Within r2SCAN, VCu (space group P4/mmm, tetragonal) (in the VRh lattice) is found to have an elastic constant C44 of 91.84 GPa.